Within r2SCAN + spin-orbit coupling, CoAsS (space group Pmn21) (remark: The undoped crystal's own electrons and holes change the coefficient by 10 μV/K or more up to 10¹⁹ per cm³ at 300 K, up to 10²⁰ at 600 K and up to 10²⁰ at 900 K, and the second set's often at heavier doping and lower temperature too. Those values hang on the gap, and on giving electrons and holes the same relaxation time. r2SCAN usually makes a gap too narrow. HSE06 gives these bands a gap of 0.78 eV) is found to have a undoped conductivity over relaxation time (c, 300 K) of 0.35 ×10¹⁸ per Ω m s, a undoped conductivity over relaxation time (c, 600 K) of 2.0 ×10¹⁸ per Ω m s and a undoped conductivity over relaxation time (c, 900 K) of 4.7 ×10¹⁸ per Ω m s. Within r²SCAN, tetragonal Sn₂CuRhLa (space group P4/nmm) is found to have an interband ε2 (3 eV) of 10 and an interband ε2 (5 eV) of 8.1. Sc4TiCu5 (space group P4/mmm) was studied in r²SCAN, where its log moment slope with log volume equals 0.75 and its hydrostatic bulk modulus equals 102 GPa. Ge3C (space group P3m1) was studied in PBEsol, where its lowest optical phonon at the zone centre (negative if imaginary) equals 64.31 cm⁻¹, its resistivity from phonons at 300 K (in the basal plane) equals 37.42 μΩ cm, its resistivity from phonons at 300 K (along c) equals 88.68 μΩ cm, its electron-phonon coupling constant λ equals 0.507 and its electrons' mean free path at 300 K equals 5.972 nm. tetragonal InAu₂Y₂ (space group P4/mbm) was studied in r²SCAN, where its states at Fermi level with spin-orbit coupling equals 0.65 per eV per atom. triclinic Ca₂Sb₂O₈ (space group P-1) was studied in r²SCAN, where its volume equals 14.2 Å³/atom. N incorporated on the O sublattice (N(O)) in rhombohedral Cd₂HgO₃ (space group R-3m) (site 6c at 0 0 0.07) was studied in HSE06 (remark: further charges may be stable), where its transition level above valence band (+1/0) equals 0.40 eV and its transition level below conduction band (+1/0) equals 0.91 eV. La on Sr's site in SrAg2SiS4 (space group I222) (in the growth that favours it most) was studied in r2SCAN with HSE06 band edges (remark: further charges may be stable), where its formation energy with Fermi level in mid gap equals 1.32 eV. Within r2SCAN+rVV10, Y4Bi2PSe (space group P2/m) is found to have a calculated band gap with spin-orbit coupling of 0.00 eV. Within r²SCAN, tetragonal Ta₂AlO₆ (space group P4₂/mnm) is found to have a gap slope with pressure of -1.7 meV/GPa, a calculated gap slope with log volume of 0.44 eV, a calculated least direct gap slope with log volume of 0.27 eV, a log moment slope with log volume of 0.17 and a hydrostatic bulk modulus of 258 GPa. Ti₂GeC MAX phase was studied in r²SCAN, where its formation energy equals -0.89 eV/atom. Within PET-OMAD-S (machine-learned potential), tetragonal In₄MgAgLa (space group P4/mmm) is found to have an elastic constant C44 of 30.00 GPa, a highest zone-centre vibration of the computed cell of 194.3 cm⁻¹, an energy of mixing from LaAgIn5 and LaAgMg5 in the P4/mmm structure of -51.94 meV/atom, a Poisson's ratio (Hill average) of 0.283, a longitudinal speed of sound in a polycrystal of 3.645 km/s and a transverse speed of sound in a polycrystal of 2.005 km/s.